First-principles data

compound	symmetry	case	theory	remark	result	experimental value
4H-SiC	-	Cl$_\text{C}$-F$_\text{i}$ pair	hybrid DFT (HSE06)	at or just beyond a band edge in HSE06	(−2/−1) CTL above the VBM 3.19 eV; (−2/−1) CTL below the CBM -0.05 eV	-
HfSe$_{2}$ (0001) (P-3m1) deposited on AlGaAs$_{2}$ (112) (P-4m2) [zincblende (110)]	-	-	r2SCAN+rVV10 with HSE06 band edges	-	valence band lineup (HfSe$_{2}$ measured from AlGaAs$_{2}$) -0.38 eV; conduction band lineup (HfSe$_{2}$ measured from AlGaAs$_{2}$) -1.13 eV	-
monoclinic Cs$_{2}$Bi$_{2}$PuS$_{6}$	C2/m, no. 12	-	r2SCAN+rVV10	-	m$_{h}$ at 6° to [100] 0.66 m0; m$_{h}$* (∥ b) 1.0 m0; hole effective mass at 6 degrees from the direction perpendicular to the ab plane 3.9 m0	-
Pd8Ga2S	C2/m	-	DFT (r2SCAN)	-	Pd 4d PDOS at E$_{F}$ (states/eV/Pd atom) 0.30; Ga 4s PDOS at E$_{F}$ (states/eV/Ga atom) 0.051; Ga 4p PDOS at E$_{F}$ (states/eV/Ga atom) 0.34; S 3p PDOS at E$_{F}$ (states/eV/S atom) 0.50	-
tetragonal PbTiO3	P4mm	+2% biaxial strain in the (110) plane	DFT (r2SCAN)	doubtful	Tr(κ$_{L}$)/3 at 300 K 4.785 W m⁻¹ K⁻¹; average κ$_{L}$ at 300 K (isotopically pure) 4.797 W m⁻¹ K⁻¹	unstrained PbTiO3 (P4mm): thermal conductivity 2 W/(m K) (single crystal)
tetragonal SrTiO$_{3}$	-	Fe$_\text{Ti}$ center	hybrid DFT (HSE06)	sensitive to the host's soft mode; the perfect host can distort, which the reference lacks	total magnetic moment in charge state +1 3 μB; total magnetic moment in charge state -1 5 μB; total magnetic moment in charge state -2 4 μB	-
monoclinic GaTeS$_{3}$	P2$_{1}$/c, no. 14	-	r2SCAN+rVV10 shifted to the HSE06 gap	-	n(0) 4.26; clamped-ion dielectric permittivity ε(∞) 18.1; index of refraction at 589 nm 2.46; long-wavelength Δn 3.284; optical birefringence at 589 nm 1.536; energy at which direct absorption first reaches 1 per micrometre 0.69 eV	-
Bi2O2(SO4)	C2/c	-	DFT (r2SCAN)	-	RMS atomic displacement (O, a axis, 298 K) 0.117 Å; RMS atomic displacement (O, b axis, 298 K) 0.111 Å; u$_{rms}$ of O along c at 298 K 0.101 Å	-